Computed values

Calculations on melt-quenched amorphous Al₂O₃–Ta₂O₅–La₂O₃ (78 mol% Al₂O₃, 15 mol% Ta₂O₅, 7 mol% La₂O₃) with r²SCAN (remark: a learned potential made the glass) yield a static relative permittivity ε_r of 11.859.

With r²SCAN, we obtain for melt-quenched amorphous Si₀.₈₆Al₀.₁₄O₀.₆₁N₀.₈₈ (remark: a learned potential made the glass) a static relative permittivity ε_r of 7.157.

With r²SCAN, we obtain for melt-quenched amorphous (In₂O₃)₀.₆(SiO₂)₀.₂₀₈(SnO₂)₀.₁₉₂ (remark: a learned potential made the glass) a static relative permittivity ε_r of 14.516.

With r²SCAN, we obtain for amorphous Ta62Hf20Ba18 oxide (remark: a learned potential made the glass) a static relative permittivity ε_r of 16.838.

Calculations on melt-quenched amorphous Si₀.₄₈Al₀.₄Ca₀.₁₂O₁.₄₂N₀.₁₈ with r²SCAN (remark: a learned potential made the glass) yield a static relative permittivity ε_r of 7.066.

Calculations on amorphous Zr54Si46 oxynitride with 13% N with r²SCAN (remark: a learned potential made the glass) yield a static relative permittivity ε_r of 13.776.

Calculations on melt-quenched amorphous Si₀.₆₉La₀.₃₁O₁.₂₃N₀.₄₁ with r²SCAN (remark: a learned potential made the glass) yield a static relative permittivity ε_r of 11.389.

With r²SCAN, we obtain for melt-quenched amorphous (Al₂O₃)₀.₆₁₃(P₂O₅)₀.₁₂₆(SiO₂)₀.₁₉₈(B₂O₃)₀.₀₆₃ (remark: a learned potential made the glass) a static relative permittivity ε_r of 6.273.

Calculations on melt-quenched amorphous (Al₂O₃)₀.₄₀₅(HfO₂)₀.₄₁₃(Y₂O₃)₀.₁₈₃ with r²SCAN (remark: a learned potential made the glass) yield a static relative permittivity ε_r of 13.798.

With r²SCAN, we obtain for melt-quenched amorphous (ZrO₂)₀.₇₃₄(Nb₂O₅)₀.₁₈₃(ZnO)₀.₀₈₃ (remark: a learned potential made the glass) a static relative permittivity ε_r of 25.004.

With r²SCAN, we obtain for melt-quenched amorphous (HfO₂)₀.₆₈₄(Ta₂O₅)₀.₁₇₈(Al₂O₃)₀.₁₃₈ (remark: a learned potential made the glass) a static relative permittivity ε_r of 17.233.